Simulation summary

## RhPrC<sub>2</sub> (Amm2)
r2SCAN+SOC results
remark: The undoped crystal's own electrons and holes change the coefficient by 10 μV/K or more up to 10²¹ per cm³ at 300 K, up to 10²¹ at 600 K and up to 10²¹ at 900 K, and the second set's often at heavier doping and lower temperature too. Those values, of which some even have their sign reversed, hang on the overlap, and on giving electrons and holes the same relaxation time. r2SCAN can close a real gap
undoped electrical conductivity over relaxation time at 300 K: 100 ×10¹⁸ per Ω m s
undoped electrical conductivity over relaxation time at 600 K: 100 ×10¹⁸ per Ω m s
undoped electrical conductivity over relaxation time at 900 K: 110 ×10¹⁸ per Ω m s

## Sc<sub>2</sub>ZnSe<sub>4</sub> spinel
r2SCAN+SOC results
remark: The undoped crystal's own electrons and holes change the coefficient by 10 μV/K or more up to 10¹⁸ per cm³ at 600 K and up to 10¹⁹ at 900 K, and the second set's often at heavier doping and lower temperature too. Those values, of which some even have their sign reversed, hang on the gap, and on giving electrons and holes the same relaxation time. r2SCAN usually makes a gap too narrow. HSE06 gives these bands a gap of 0.85 eV
undoped electrical conductivity over relaxation time at 300 K: 0.00076 ×10¹⁸ per Ω m s
undoped electrical conductivity over relaxation time at 600 K: 0.081 ×10¹⁸ per Ω m s
undoped electrical conductivity over relaxation time at 900 K: 0.49 ×10¹⁸ per Ω m s

## Sn<sub>2</sub>In<sub>2</sub>O<sub>7</sub> (Fd-3m)
r2SCAN+SOC results
remark: The undoped crystal's own electrons and holes change the coefficient by 10 μV/K or more up to 10¹⁸ per cm³ at 900 K, and the second set's often at heavier doping and lower temperature too. Those values hang on the gap, and on giving electrons and holes the same relaxation time. r2SCAN usually makes a gap too narrow. HSE06 gives these bands a gap of 1.96 eV
undoped electrical conductivity over relaxation time at 600 K: 0.00024 ×10¹⁸ per Ω m s
undoped electrical conductivity over relaxation time at 900 K: 0.015 ×10¹⁸ per Ω m s

## Zr2Ni2InSb (I-42d)
HSE06+SOC results
σ<sub>aa</sub>/τ at zero doping and T = 300 K: 7.7e-05 ×10¹⁸ per Ω m s
σ<sub>aa</sub>/τ at zero doping and T = 600 K: 0.064 ×10¹⁸ per Ω m s
σ<sub>aa</sub>/τ at zero doping and T = 900 K: 0.75 ×10¹⁸ per Ω m s
undoped conductivity σ along lattice vector c divided by scattering time τ at 300 K: 6e-05 ×10¹⁸ per Ω m s
undoped conductivity σ along lattice vector c divided by scattering time τ at 600 K: 0.055 ×10¹⁸ per Ω m s
undoped conductivity σ along lattice vector c divided by scattering time τ at 900 K: 0.65 ×10¹⁸ per Ω m s

## AuAgO<sub>2</sub> (P2<sub>1</sub>/c)
HSE06+SOC results
intrinsic conductivity per unit relaxation time (σ/τ) along the best-conducting principal axis at T = 900 K: 0.00016 ×10¹⁸ per Ω m s
electrical conductivity divided by relaxation time (undoped, second-best conducting axis, 900 K): 0.00011 ×10¹⁸ per Ω m s
lowest principal conductivity over scattering time at 900 K without doping: 6.6e-05 ×10¹⁸ per Ω m s

## SnS (stannous sulfide) (Cmcm)
r2SCAN+SOC results
remark: The undoped crystal's own electrons and holes change the coefficient by 10 μV/K or more up to 10¹⁹ per cm³ at 900 K, and the second set's often at heavier doping and lower temperature too. Those values hang on the gap, and on giving electrons and holes the same relaxation time. r2SCAN usually makes a gap too narrow. HSE06 gives these bands a gap of 1.31 eV
σ<sub>aa</sub>/τ at zero doping and T = 600 K: 0.0014 ×10¹⁸ per Ω m s
σ<sub>aa</sub>/τ at zero doping and T = 900 K: 0.045 ×10¹⁸ per Ω m s
conductivity-to-relaxation-time ratio (undoped, b direction, 600 K): 0.0017 ×10¹⁸ per Ω m s
conductivity-to-relaxation-time ratio (undoped, b direction, 900 K): 0.057 ×10¹⁸ per Ω m s
undoped conductivity σ along lattice vector c divided by scattering time τ at 600 K: 0.00083 ×10¹⁸ per Ω m s
undoped conductivity σ along lattice vector c divided by scattering time τ at 900 K: 0.027 ×10¹⁸ per Ω m s

## Mg<sub>5</sub>BaSb<sub>4</sub> (P-3m1)
HSE06+SOC results
undoped electrical conductivity over relaxation time at 600 K: 0.010 ×10¹⁸ per Ω m s
undoped electrical conductivity over relaxation time at 900 K: 0.15 ×10¹⁸ per Ω m s

## cubic rubidium lead trichloride
r2SCAN+SOC results
undoped electrical conductivity over relaxation time at 600 K: 6.1e-05 ×10¹⁸ per Ω m s
undoped electrical conductivity over relaxation time at 900 K: 0.0033 ×10¹⁸ per Ω m s

## PdNdAs (P6<sub>3</sub>/mmc)
HSE06 hybrid DFT results
undoped electrical conductivity over relaxation time at 300 K: 71 ×10¹⁸ per Ω m s
undoped electrical conductivity over relaxation time at 600 K: 76 ×10¹⁸ per Ω m s
undoped electrical conductivity over relaxation time at 900 K: 84 ×10¹⁸ per Ω m s

## YP7 (P21/c)
HSE06+SOC results
intrinsic conductivity per unit relaxation time (σ/τ) along the best-conducting principal axis at T = 600 K: 0.00036 ×10¹⁸ per Ω m s
intrinsic conductivity per unit relaxation time (σ/τ) along the best-conducting principal axis at T = 900 K: 0.023 ×10¹⁸ per Ω m s
electrical conductivity divided by relaxation time (undoped, second-best conducting axis, 600 K): 0.00019 ×10¹⁸ per Ω m s
electrical conductivity divided by relaxation time (undoped, second-best conducting axis, 900 K): 0.011 ×10¹⁸ per Ω m s
lowest principal conductivity over scattering time at 600 K without doping: 6.7e-05 ×10¹⁸ per Ω m s
lowest principal conductivity over scattering time at 900 K without doping: 0.0051 ×10¹⁸ per Ω m s

## HgIn4As4Se (R3m)
r2SCAN+SOC results
remark: The undoped crystal's own electrons and holes change the coefficient by 10 μV/K or more up to 10¹⁹ per cm³ at 300 K, up to 10¹⁹ at 600 K and up to 10²⁰ at 900 K, and the second set's often at heavier doping and lower temperature too. Those values, of which some even have their sign reversed, hang on the gap, and on giving electrons and holes the same relaxation time. r2SCAN can close a real gap
σ<sub>aa</sub>/τ at zero doping and T = 600 K: 1.1 ×10¹⁸ per Ω m s
σ<sub>aa</sub>/τ at zero doping and T = 900 K: 2.1 ×10¹⁸ per Ω m s
undoped conductivity σ along lattice vector c divided by scattering time τ at 300 K: 0.29 ×10¹⁸ per Ω m s
undoped conductivity σ along lattice vector c divided by scattering time τ at 600 K: 0.92 ×10¹⁸ per Ω m s
undoped conductivity σ along lattice vector c divided by scattering time τ at 900 K: 1.8 ×10¹⁸ per Ω m s

## WO<sub>3</sub> (tungstia) (Pbcm)
r2SCAN+SOC results
σ<sub>aa</sub>/τ at zero doping and T = 900 K: 4.1e-05 ×10¹⁸ per Ω m s
conductivity-to-relaxation-time ratio (undoped, b direction, 900 K): 0.00033 ×10¹⁸ per Ω m s
undoped conductivity σ along lattice vector c divided by scattering time τ at 900 K: 0.00041 ×10¹⁸ per Ω m s